{"compound": "CaPtSn2", "space_group": "P2_1/m, monoclinic", "method": "DFT-r2SCAN", "average QTAIM charge of Ca [e]": 1.44, "average QTAIM charge of Pt [e]": -1.54, "average QTAIM charge of Sn [e]": 0.05}
{"compound": "NiFe2(PO4)2", "space_group": "P2_1/c, monoclinic", "method": "r2SCAN+U", "maximum phonon wavenumber [cm^-1]": 1147, "frequency of the highest longitudinal optical (LO) mode at the Γ point [cm^-1]": 1147, "mean vibrational frequency [cm^-1]": 462, "θD (from mean phonon frequency) [K]": 886, "largest frequency gap in the phonon band structure [cm^-1]": 242, "zero-point energy correction [meV/atom]": 85.9}